Simulation summary

Q: What does EAM (force field) give for Ni8Zr5Ti3 (I4/mmm)?
A: The conventional cell volume (32 atoms) is 478.8 Å³.

Task: estimate the DFT (PBE) result for rhombohedral W4Re (R-3m).
Answer: unit cell volume (hexagonal axes, 15 atoms) 236.8 Å³ and volume per atom 15.79 Å³

Q: What does rVV10 give for monoclinic C7H8N4S (P21) (remark: doubtful: the cell isn't fully relaxed)?
A: The cell volume V is 398.4 Å³ and the number of formula units Z is 2.

Q: What does DFT (PBEsol) give for RhLiZnGa (Pm)?
A: The volume of the conventional unit cell (Z = 2) is 109.0 Å³.

Task: estimate the DFT (LDA) result for wurtzite gallium(III) nitride (P63mc).
Answer: unit cell volume 45.99 Å³, number of formula units Z 2 and volume per atom 11.50 Å³

Task: estimate the DFT (r2SCAN) result for tetragonal ReAlSn (P4/nmm).
Answer: unit cell volume (6 atoms) 99.92 Å³

Q: What does DFT (r2SCAN) give for rhombohedral Yb4Al2Sb2Se3 (R-3m)?
A: The cell volume V (hexagonal axes, Z = 3) is 866.2 Å³ and the volume per atom is 26.25 Å³.

Q: What does MS2 give for tetragonal TaNiGa2 (P4/mmm)?
A: The volume of the unit cell is 55.82 Å³, the number of formula units Z is 1 and the volume per atom is 13.96 Å³.

Task: estimate the r2SCAN+rVV10 result for Ni8GaAs2 (Immm).
Answer: volume of the conventional unit cell (22 atoms) 253.4 Å³ and volume per atom 11.52 Å³

Task: estimate the DFT (r2SCAN) result for monoclinic ordered In0.5Ga0.5P (Cm).
Answer: cell volume V (24 atoms) 549.7 Å³

Task: estimate the r2SCAN+D3(BJ)-ATM+SOC result for tetragonal SrLa2Ag (P4mm).
Answer: cell volume V (4 atoms) 137.1 Å³

Task: estimate the r2SCAN+D3(BJ)-ATM result for hexagonal ordered Si0.5Sn0.5 (P63/mmc).
Answer: unit cell volume (4 atoms) 88.80 Å³ and volume per atom 22.20 Å³